Calculated properties

Formula, Space group, Functional, L* (CIELAB colour), CIE a*, CIE b*, C* (CIELAB color)
Al4Au3CuBa2, "P-4m2, No. 115", DFT (r2SCAN), 84, -4, 7, 8
VNiRuGe, I-4m2, DFT (r2SCAN), 80, 0.00, -3, 3
Sr2PtAl7, P-4m2, DFT (r2SCAN), 82, 1, 0.00, 1
Zr2NH2, "P-3m1, No. 164", DFT (r2SCAN), 81, 4, 7, 8